BaPdBi2 in Cmmm by r²SCAN+rVV10 => unsigned quadrupole coupling constant (QCC) of Pd 209 MHz, max. NQR freq. (Pd) 62.3 MHz, V_zz(Bi) 51.3 ×10²¹ V/m², quadrupole asymmetry parameter for bismuth 0.78, unsigned quadrupole coupling constant (QCC) of Bi 523 MHz, max. NQR freq. (Bi) 82.7 MHz
NaIn(BF4)2 in P-3 by DFT-r2SCAN => unsigned quadrupole coupling constant (QCC) of In 5.06 MHz, max. NQR freq. (In) 0.843 MHz, V_zz(B) 0.051 ×10²¹ V/m², quadrupole asymmetry parameter for boron 0.00, unsigned quadrupole coupling constant (QCC) of B 0.050 MHz, max. NQR freq. (B) 0.025 MHz
Rb2Sr(SeO4)2 in R-3m by DFT-r2SCAN => unsigned quadrupole coupling constant (QCC) of Sr 59.5 MHz, max. NQR freq. (Sr) 9.92 MHz, V_zz(Se) -1.00 ×10²¹ V/m², quadrupole asymmetry parameter for selenium 0.00
Cs2NpBr4F2 in C2/m by r²SCAN+U => unsigned quadrupole coupling constant (QCC) of Br 87.4 MHz, max. NQR freq. (Br) 45.8 MHz, V_zz(F) 3.62 ×10²¹ V/m², quadrupole asymmetry parameter for fluorine 0.27
NiCr2Te6 in P-31m by r²SCAN+rVV10 => unsigned quadrupole coupling constant (QCC) of Cr 3.27 MHz, max. NQR freq. (Cr) 1.63 MHz, V_zz(Te) 25.3 ×10²¹ V/m², quadrupole asymmetry parameter for tellurium 0.09
NbPdAuZn in P4mm by DFT-r2SCAN => unsigned quadrupole coupling constant (QCC) of Pd 41.9 MHz, max. NQR freq. (Pd) 12.6 MHz, V_zz(Zn) -0.33 ×10²¹ V/m², quadrupole asymmetry parameter for zinc 0.00, unsigned quadrupole coupling constant (QCC) of Zn 0.965 MHz, max. NQR freq. (Zn) 0.289 MHz
Cs4Rb3NaBr8 in R-3m by r²SCAN+rVV10 => unsigned quadrupole coupling constant (QCC) of Na 0.214 MHz, max. NQR freq. (Na) 0.107 MHz
Ba2Au7Sb in P-4m2 by DFT-r2SCAN => unsigned quadrupole coupling constant (QCC) of Sb 301 MHz, max. NQR freq. (Sb) 90.2 MHz
MgZnSi in Pnma by DFT-r2SCAN => unsigned quadrupole coupling constant (QCC) of Zn 4.85 MHz, max. NQR freq. (Zn) 1.38 MHz, V_zz(Si) 1.56 ×10²¹ V/m², quadrupole asymmetry parameter for silicon 0.90
LaPd2Bi in Pmmn by DFT-r2SCAN => unsigned quadrupole coupling constant (QCC) of Pd 215 MHz, max. NQR freq. (Pd) 63.8 MHz, V_zz(Bi) 10.8 ×10²¹ V/m², quadrupole asymmetry parameter for bismuth 0.51, unsigned quadrupole coupling constant (QCC) of Bi 111 MHz, max. NQR freq. (Bi) 18.1 MHz
La2ScAu2 in P4/mbm by DFT-r2SCAN => unsigned quadrupole coupling constant (QCC) of Sc 5.60 MHz, max. NQR freq. (Sc) 1.20 MHz
wurtzite-stannite Cu2MnSiSe4 by DFT-r2SCAN => unsigned quadrupole coupling constant (QCC) of Mn 12.8 MHz, max. NQR freq. (Mn) 3.83 MHz, V_zz(Si) 0.27 ×10²¹ V/m², quadrupole asymmetry parameter for silicon 0.33
delafossite CuCoO2 by r²SCAN+U => unsigned quadrupole coupling constant (QCC) of Co 3.14 MHz, max. NQR freq. (Co) 0.672 MHz, V_zz(O) 1.76 ×10²¹ V/m², quadrupole asymmetry parameter for oxygen 0.00, unsigned quadrupole coupling constant (QCC) of O 1.09 MHz, max. NQR freq. (O) 0.328 MHz
NaSr3Sb2H in Immm by r²SCAN+rVV10 => unsigned quadrupole coupling constant (QCC) of Sb 65.2 MHz, max. NQR freq. (Sb) 18.6 MHz, V_zz(H) 0.24 ×10²¹ V/m², quadrupole asymmetry parameter for hydrogen 0.64, unsigned quadrupole coupling constant (QCC) of H 0.016 MHz, max. NQR freq. (H) 0.015 MHz
Rb2SrV4O12 in P4/nbm by DFT-r2SCAN => unsigned quadrupole coupling constant (QCC) of Sr 1.65 MHz, max. NQR freq. (Sr) 0.274 MHz, V_zz(V) -4.42 ×10²¹ V/m², quadrupole asymmetry parameter for vanadium 0.41, unsigned quadrupole coupling constant (QCC) of V 5.56 MHz, max. NQR freq. (V) 1.17 MHz
K7O2IBr2 in I4/mmm by r²SCAN+rVV10 => unsigned quadrupole coupling constant (QCC) of I 15.1 MHz, max. NQR freq. (I) 4.54 MHz, V_zz(Br) -1.90 ×10²¹ V/m², quadrupole asymmetry parameter for bromine 0.00, unsigned quadrupole coupling constant (QCC) of Br 14.2 MHz, max. NQR freq. (Br) 7.09 MHz
C13H14CuN4O2S in P-1 by r²SCAN+rVV10 => unsigned quadrupole coupling constant (QCC) of S 33.3 MHz, max. NQR freq. (S) 16.8 MHz
KNaZnCl4 in P2_1/m by r²SCAN+rVV10 => unsigned quadrupole coupling constant (QCC) of Na 1.05 MHz, max. NQR freq. (Na) 0.595 MHz, V_zz(Zn) 1.58 ×10²¹ V/m², quadrupole asymmetry parameter for zinc 0.76, unsigned quadrupole coupling constant (QCC) of Zn 4.67 MHz, max. NQR freq. (Zn) 1.29 MHz
AgPbZnCl5 in C2/c by r²SCAN+rVV10 => unsigned quadrupole coupling constant (QCC) of Zn 5.72 MHz, max. NQR freq. (Zn) 1.72 MHz
YIn(BO3)2 in R-3 by DFT-r2SCAN => unsigned quadrupole coupling constant (QCC) of O 4.07 MHz, max. NQR freq. (O) 1.11 MHz
Rb3Mn4F12 in Im-3m by r²SCAN+U => unsigned quadrupole coupling constant (QCC) of Mn 3.98 MHz, max. NQR freq. (Mn) 1.20 MHz, V_zz(F) 9.37 ×10²¹ V/m², quadrupole asymmetry parameter for fluorine 0.09
K3Tm3ZrS8 in R-3m by r²SCAN+rVV10 => unsigned quadrupole coupling constant (QCC) of Zr 5.03 MHz, max. NQR freq. (Zr) 1.51 MHz
MgNiSn2 in Cmmm by DFT-r2SCAN => unsigned quadrupole coupling constant (QCC) of Ni 8.86 MHz, max. NQR freq. (Ni) 4.47 MHz, V_zz(Sn) -12.1 ×10²¹ V/m², quadrupole asymmetry parameter for tin 0.13
dittmarite-type NH4MnPO4·H2O by r²SCAN+U+rVV10 => unsigned quadrupole coupling constant (QCC) of Mn 7.15 MHz, max. NQR freq. (Mn) 1.92 MHz, V_zz(P) -1.62 ×10²¹ V/m², quadrupole asymmetry parameter for phosphorus 0.93
Cs2NaScBi2 in Ibam by r²SCAN+rVV10 => unsigned quadrupole coupling constant (QCC) of Na 1.97 MHz, max. NQR freq. (Na) 1.13 MHz, V_zz(Sc) -1.98 ×10²¹ V/m², quadrupole asymmetry parameter for scandium 0.38, unsigned quadrupole coupling constant (QCC) of Sc 10.5 MHz, max. NQR freq. (Sc) 2.22 MHz
Ca2NiRh3Ga4 in P-4m2 by DFT-r2SCAN => unsigned quadrupole coupling constant (QCC) of Ni 5.22 MHz, max. NQR freq. (Ni) 2.61 MHz
HfNbRu2 in Pmma by DFT-r2SCAN => unsigned quadrupole coupling constant (QCC) of Nb 3.36 MHz, max. NQR freq. (Nb) 0.519 MHz
HgIn3Br3 in R-3 by r²SCAN+rVV10 => unsigned quadrupole coupling constant (QCC) of Br 98.4 MHz, max. NQR freq. (Br) 52.4 MHz
BiCuCr2O8 in I-4m2 by r²SCAN+U => unsigned quadrupole coupling constant (QCC) of Cu 1.74 MHz, max. NQR freq. (Cu) 0.870 MHz
Rb2ZrSeS2 in Cmcm by r²SCAN+rVV10 => unsigned quadrupole coupling constant (QCC) of Zr 24.3 MHz, max. NQR freq. (Zr) 7.07 MHz, V_zz(Se) -3.62 ×10²¹ V/m², quadrupole asymmetry parameter for selenium 0.12, V_zz(S) -0.27 ×10²¹ V/m², quadrupole asymmetry parameter for sulfur 0.20
ZrHTeBr in R3m by r²SCAN+rVV10 => unsigned quadrupole coupling constant (QCC) of Br 43.6 MHz, max. NQR freq. (Br) 21.8 MHz
Y4AuZn2Al in R-3m by DFT-r2SCAN => unsigned quadrupole coupling constant (QCC) of Al 1.29 MHz, max. NQR freq. (Al) 0.388 MHz